DFT results

[HSE06 + SOC] AgBiP2S6 (P-1): S (undoped, 900 K) = -391 μV K⁻¹
[PBEsol+DMFT at 600 K with no U on the anions] Mn₂PtO₆ (Pnnm, orthorhombic), double counting: following, bands: pbesol, kelvin: 600, wavelength: 633: paramagnetic band gap in the DMFT optical calculation = 0.6 eV, DMFT reflectance at 633 nm = 32 %, α(633 nm) from DMFT = 17.7 per μm, photon energy at which an insulator's DMFT absorption coefficient reaches 5 μm⁻¹ = 1.3 eV, α_sol (200 nm insulator film, DMFT) = 75 %
[r2SCAN] FePt₁₂Sn₃ (P4/mmm, tetragonal): zz component of the Fe electric-field-gradient tensor in its principal axis system = -0.50 ×10²¹ V/m²
[HSE06 + SOC] Ca₁₀(PO₄)₆Se (P-3, trigonal), mobile holes (h⁺) (remark: The holes are so heavy that they may hop rather than move in bands, which the calculation assumes): maximum power factor divided by relaxation time at 300 K = 1.5 ×10¹⁰ W/(m K² s), maximum power factor divided by relaxation time at 600 K = 0.97 ×10¹⁰ W/(m K² s), maximum power factor divided by relaxation time at 900 K = 0.78 ×10¹⁰ W/(m K² s)
[r2SCAN] Zr₂Mn (P-3m1, trigonal): N(EF) = 0.67 per eV per atom
[r2SCAN with HSE06 band edges] TiGeO₄ (P2₁/c, monoclinic), Ti monovacancy (VTi), in the growth regime where the defect forms most readily: formation energy (charge +1, Fermi level at VBM) = 5.88 eV, formation energy (charge -3, Fermi level at VBM) = 10.03 eV, formation energy (charge -4, Fermi level at VBM) = 11.14 eV
[r2SCAN] V₆GaP (Pm-3, cubic): V–V nearest-neighbor distance = 2.26 Å, V–P nearest-neighbor distance = 2.60 Å, V–Ga nearest-neighbor distance = 2.63 Å
[HSE06] ordered Mo₀.₅W₀.₅Ge₂ (Cmmm, orthorhombic), external pressure of 9 GPa (remark: without LO-TO splitting): top zone-centre optical mode = 297 cm^-1
[r2SCAN] Ti₅Zn₄Ga (P4/mmm, tetragonal): unscreened plasma energy of the conduction electrons = 4.30 eV, minimum principal-axis bare plasma energy ħω_p,min = 2.95 eV, first (lowest) plasmon energy = 15.12 eV, solar absorptance αs (opaque) = 44 %, daylight transmittance of a 10 nm film = 27 %, spectral width of the indefinite-permittivity range = 0.00 eV
[r2SCAN] Ca₂Pt₃Sn (R-3m, rhombohedral): ρλ along the worst axis = 18.8 ×10⁻¹⁶ Ω m²
[r2SCAN+rVV10] BaPdPtBi₂ (P2₁/m, monoclinic): ε2 at 0.5 eV excluding the intraband (Drude) term = 61, ε2 at 0.75 eV excluding the intraband (Drude) term = 36, ε2 at 1 eV excluding the intraband (Drude) term = 25, ε2 at 1.25 eV excluding the intraband (Drude) term = 22, ε2 at 1.5 eV excluding the intraband (Drude) term = 16, ε2 at 2 eV excluding the intraband (Drude) term = 9.6
[MACE-MPA-0 (machine-learned potential)] L12 TiPd₃ (Pm-3m, cubic): speed of sound (longitudinal, polycrystalline) = 5.654 km/s, isotropic aggregate VS = 3.092 km/s, Debye characteristic temperature from elastic data = 415.1 K